- Nb2Ti2C3 [R3m]: r2SCAN+rVV10+SOC cell volume V (hexagonal axes) 250.8 Å³, number of atoms in the cell 21
- V$_{3}$SbRh$_{12}$ [Im$\bar{3}$m, no. 229]: PBEsol cell volume V (Z = 2) 440.4 Å³
- β-tungsten monoboride [Cmcm, no. 63]: HSE06 cell volume V (8 atoms) 82.19 Å³
- As$_{4}$Se$_{5}$ [P2$_{1}$/m, no. 11]: MACE-MPA-0+D3(BJ) (machine-learned potential) cell volume V (18 atoms) 503.9 Å³
- Cs$_{3}$AgCu$_{2}$Cl$_{8}$ [C2/m, no. 12]: r2SCAN+rVV10 cell volume V 1631 Å³, number of formula units Z 4, volume per atom 29.13 Å³
- K$_{3}$Si(NO$_{3}$)F$_{6}$ [P6$_{3}$/mmc, no. 194]: r2SCAN cell volume V 386.1 Å³, number of formula units Z 2
- AlGaSSe$_{2}$ [R3m, no. 160]: r2SCAN+D3(BJ) cell volume V (hexagonal axes, 15 atoms) 327.3 Å³, volume per atom 21.82 Å³
- NaLaSn2O6 [Fm-3m]: PBE cell volume V 540.1 Å³, number of formula units Z 4
- ScPt$_{2}$In [Fm$\bar{3}$m, no. 225]: r2SCAN+rVV10 cell volume V (16 atoms) 277.3 Å³
- KRbSr2Bi2 [P4mm]: HSE06 cell volume V 283.8 Å³, number of atoms in the cell 6
- PmTaBr$_{8}$ [P$\bar{1}$, no. 2]: r2SCAN+rVV10 cell volume V 667.2 Å³, number of formula units Z 2
- HgCd$_{5}$S$_{2}$Te$_{4}$ [P3m1, no. 156]: LDA cell volume V 355.6 Å³, number of formula units Z 1
- MgCdHg$_{2}$Se$_{4}$ [Cm, no. 8]: MACE-MPA-0 (machine-learned potential) cell volume V (16 atoms) 477.9 Å³
- NbSb$_{6}$O$_{12}$ [R$\bar{3}$, no. 148]: SevenNet-l3i5 (machine-learned potential) cell volume V (hexagonal axes, 57 atoms) 944.5 Å³
- Cu$_{3}$In [I4/mmm, no. 139]: MACE-MPA-0 (machine-learned potential) cell volume V 230.2 Å³, number of formula units Z 4
- RuW$_{2}$AlN$_{4}$ [P3m1, no. 156]: r2SCAN cell volume V 90.88 Å³, number of formula units Z 1
- TbGaF$_{6}$ [Imma, no. 74]: PBE cell volume V 682.9 Å³, number of formula units Z 4
- HfTiMoAg [P4mm, no. 99]: PET-OMat-S (machine-learned potential) cell volume V (Z = 1) 72.07 Å³
- PbHg2TeSSe [P21]: PBEsol cell volume V (12 atoms) 367.6 Å³, volume per atom 30.64 Å³
- ScIrSi3 [I4mm]: RPBE cell volume V (Z = 2) 167.8 Å³, volume per atom 16.78 Å³
- gold(III) oxide (Au$_{2}$O$_{3}$) [Fdd2, no. 43]: MACE-MPA-0 (machine-learned potential) cell volume V 565.8 Å³, number of atoms in the cell 40
- Si$_{2}$GeSn [P3m1, no. 156]: PET-MAD-S 1.6 (machine-learned potential) cell volume V 96.61 Å³, number of atoms in the cell 4
- Cs$_{3}$Sn$_{2}$PbBr$_{9}$ [P$\bar{3}$m1, no. 164]: r2SCAN cell volume V (15 atoms) 604.8 Å³
- Sn$_{4}$SeTe$_{3}$ [R$\bar{3}$m, no. 166]: r2SCAN cell volume V (hexagonal axes) 743.1 Å³, number of atoms in the cell 24, volume per atom 30.96 Å³
- CsCl-type ruthenium monosilicide [Pm$\bar{3}$m, no. 221]: LDA cell volume V (Z = 1) 24.22 Å³
- NaMgAs [P4/nmm, no. 129]: r2SCAN cell volume V 137.3 Å³, number of formula units Z 2, volume per atom 22.88 Å³
- LiScGeS$_{4}$ [Pnma, no. 62]: r2SCAN+rVV10 cell volume V 579.6 Å³, number of formula units Z 4
- BiTe$_{2}$ [C2/m, no. 12]: PBEsol cell volume V 386.6 Å³, number of atoms in the cell 12, volume per atom 32.21 Å³
- Y$_{10}$S$_{19}$ [P4$_{2}$/n, no. 86]: r2SCAN+rVV10 cell volume V 1172 Å³, number of formula units Z 2, volume per atom 20.21 Å³
- vanadium(IV) carbonate (V(CO$_{3}$)$_{2}$) [I$\bar{4}$2d, no. 122]: r2SCAN+U cell volume V 857.5 Å³, number of atoms in the cell 72
- Ca$_{2}$ZrTiO$_{6}$ [I4/m, no. 87]: PBE+U cell volume V (20 atoms) 249.2 Å³
- InAl$_{2}$N$_{3}$ [I$\bar{4}$m2, no. 119]: PBEsol cell volume V (Z = 2) 143.7 Å³